Calculated properties

Compound; Symmetry; Case; Method; Result
Ti3O8Se; P1; -; r2SCAN; "energy above the ground-state hull 102 meV/atom; cohesive energy of the solid 5.86 eV per atom; ρ 3.74 g/cc"
niobium(IV) oxide (NbO2); P-1; calculated at 300 K; r2SCAN; "50% quantile of the κL-weighted phonon frequency distribution for a 100 nm grain size 90 cm⁻¹; 90% quantile of the κL-weighted phonon frequency distribution for a 100 nm grain size 232 cm⁻¹"
Ag4SbTe; P4/mmm; -; r2SCAN; "Ag 4d orbital occupancy per atom 9.9; occupied Ag 4d band center relative to the Fermi level -4.58 eV; Sb 5s orbital occupancy per atom 1.7; occupied Sb 5s band center relative to the Fermi level -9.68 eV; Sb 5p orbital occupancy per atom 4.0; occupied Sb 5p band center relative to the Fermi level -3.01 eV"
ordered RhGa0.5Al0.5; P4/mmm; -; r2SCAN; "wavelength of the dip in reflectivity 550 nm; reflectivity at the bottom of the spectral dip 41 %"